Calculated properties

HSE gives the (11-1) surface of PrAl3(BO3)4 [C2/c] (ending in O over 2 O, from the bulk band edges) (remark: 4f levels left out) a surface electron affinity of 1.43 eV.
r²SCAN+rVV10 gives the (011) surface of Cs3AsSe4 [Pnma] (ending in half a plane of Se over Se, from the bulk band edges) a surface electron affinity of 3.32 eV.
r²SCAN+rVV10 gives the (001) SnF₄ surface [I4/mmm] (a half layer of F termination above SnF₂, from the bulk band edges) a surface electron affinity of 7.16 eV.
vdW-DF-C09 gives a 2D slab of AlSCl [P3m1] (1 layer) (remark: doubtful) a surface electron affinity of 4.11 eV.
HSE predicts that the (110) AgSbTe₂ surface [Fd3̄m] (12.0 Å film) has a surface electron affinity of 3.88 eV.
HSE predicts that the (001) Cs₂PSe₅ surface [P1̄] (Se termination above Cs, from the bulk band edges) has a surface electron affinity of 2.39 eV.
r²SCAN gives the (110) CaMgGe₂O₆ surface [C2/c] (O termination above Mg, from the bulk band edges) a surface electron affinity of 3.59 eV.
r²SCAN predicts that the (100) HfO₂ surface [C2/m] (10.3 Å film) has a surface electron affinity of 2.69 eV. When HfO2 (phase not stated) is measured, the surface electron affinity is 2.5 eV.
HSE predicts that the (112̄0) LiMnFeF₆ surface [P321] (a half layer of F termination above Li₂F₂, from the bulk band edges) has a surface electron affinity of 5.00 eV.
HSE predicts that the (010) surface of SrCaMn2O6 [Pmc21] (ending in 2 O over O, from the bulk band edges) has a surface electron affinity of 4.65 eV.
HSE predicts that the (100) Fr₂AsOF₅ surface [I4mm] (6.4 Å film) has a surface electron affinity of 1.61 eV.
r²SCAN gives the (010) surface of BaH2TeO2F4 [Pmn21] (ending in 2 O over 2 H, from the bulk band edges) a surface electron affinity of 1.74 eV.
r²SCAN+rVV10 predicts that the (001) PtP₂S₆ surface [C2] (3 S termination above P, from the bulk band edges) has a surface electron affinity of 5.11 eV.
r²SCAN+rVV10 predicts that the (100) surface of C10H18O4Sn2 [P-1] (ending in H (out of H3C2O2) over H2C (out of H3C), H, C, Sn, 2 H, H (out of H3C), H4O, C, H3C, H2C2O2 (out of H3C2O2) and C, from the bulk band edges) has a surface electron affinity of 1.81 eV.
r²SCAN predicts that the (110) BaSi₂O₂N₂ surface [Pbcn] (SiN termination above O, from the bulk band edges) has a surface electron affinity of 1.71 eV.
HSE predicts that the (001) PtGeSeS₂ surface [C2/m] (S termination above Ge, from the bulk band edges) has a surface electron affinity of 4.50 eV.
HSE gives the (130) Sr₄SnSe₅ surface [I4] (Sr₄SnSe₅ termination above Sr₄SnSe₅, from the bulk band edges) a surface electron affinity of 1.87 eV.
r²SCAN gives the (100) surface of bismutocolumbite (BiNbO₄) (2 O termination above NbO₂, from the bulk band edges) a surface electron affinity of 3.44 eV.
vdW-DF3-opt1 predicts that the (101̄0) Pb₃Sn₃S₂Se₄ surface [P3̄m1] (10.9 Å film) has a surface electron affinity of 4.33 eV.
HSE predicts that the (100) In₃Al₂Sb₅ surface [I4̄m2] (6.8 Å film) has a surface electron affinity of 4.46 eV.
HSEsol gives the (010) CsRbTlSb surface [Imm2] (9.3 Å film) a surface electron affinity of 2.02 eV.
r²SCAN gives the (011̄1) Ba₃HfSn₂O₉ surface [P3̄m1] (Ba₃O₃ termination above HfSn₂O₆, from the bulk band edges) a surface electron affinity of 0.67 eV.
TASK predicts that a 2D slab of In₂SSeTe [Cm] (1 layer) (remark: doubtful) has a surface electron affinity of 4.67 eV.
HSE gives the (001) surface of InAsSe [Pnma] (ending in Se over In, from the bulk band edges) a surface electron affinity of 4.17 eV.